Simulation summary

Formula & Space group & System & experiment & Method & Remark & Energy of formation [eV/atom] \\
\hline
paraelectric antimony sulfide iodide & - & - & SbSI (phase not stated): formation enthalpy = -25.4 kcal/mol (vapour pressure measurement) & r²SCAN+rVV10 & - & -0.4 \\
SnC₂N₂Se₂ & P1̄, triclinic & - & - & DFT (LDA) & doubtful: it includes the strain energy of another functional's geometry & 0.3 \\
NbTa₃As₄O₄ & P1, triclinic & - & - & DFT-HSE06 & - & -1.3 \\
Ni2Sn3 & P-3m1 & - & - & DFT-r2SCAN & - & 0.0 \\
MgCa₈Ba₂ & P4/mmm, tetragonal & - & - & DFT-r2SCAN & - & 0.1 \\
tin(IV) selenide & I4̄2d, tetragonal & - & SnSe2 (P-3m1): formation enthalpy = -124.7 kJ/mol (298 K) & r²SCAN+rVV10 & - & -0.4 \\
BiGaIr₂Nb₂ & I4̄2d, tetragonal & - & - & MACE-MPA-0 (machine-learned potential) & - & -0.3 \\
Zr0.5Hf0.5O2 & P21/c & random alloy & - & DFT-r2SCAN & - & -3.8 \\
MoW₂Te₂S₄ & P3m1, trigonal & - & - & r²SCAN+rVV10 & - & -0.6 \\
La₃Ge₇ & Cmmm, orthorhombic & - & - & DFT-r2SCAN & - & -0.5 \\
CsMgPdCl6 & C2 & - & - & r²SCAN+rVV10 & - & -1.6 \\
In₂CdPo₄ & I4̄, tetragonal & - & - & r²SCAN+rVV10 & - & -0.3 \\
Tl3Rh3NpS8 & R-3m & - & - & DFT-r2SCAN & - & -0.8 \\
AgGdRaS₃ & C2/m, monoclinic & - & - & r²SCAN+rVV10 & - & -1.8 \\
Hg4Te3S & P-4m2 & - & - & r²SCAN+rVV10 & - & -0.2 \\
Zr₃Si₂ & P4/mbm, tetragonal & - & formation enthalpy = -92 kcal/mol (tetragonal) & DFT-r2SCAN & - & -0.9 \\
Y3InS & Cmcm & - & - & r²SCAN+rVV10 & - & -1.3 \\
Ni₂CuBiO₆ & C2/m, monoclinic & - & - & r²SCAN+U+rVV10 & - & -0.9 \\
CuAg₂SiSe₄ & I4̄, tetragonal & - & - & DFT-r2SCAN & - & -0.3 \\
Ni₂Co₂Fe & I4mm, tetragonal & - & - & DFT-PBEsol & - & 0.0 \\
RbPaV2O7 & P4/mmm & - & - & DFT-r2SCAN & - & -2.9 \\
NaBaFeCmO6 & F-43m & - & - & r²SCAN+U & - & -2.2 \\
Pd5Li2Sb & I4/mmm & - & - & DFT-r2SCAN & - & -0.4 \\
MoTi₃C₃N & R3m, rhombohedral & - & - & DFT-PBEsol & - & -1.0 \\